First-principles data

At the r²SCAN+rVV10 level, Rb4Ac3PuS8 (#166) shows a valence band edge splitting ΔEv between spin channels of 1.49 eV and a spin splitting between the conduction band edges of 0.70 eV. At the r²SCAN level, ZrTa2O7 (#14) shows a computed Eg of 3.73 eV.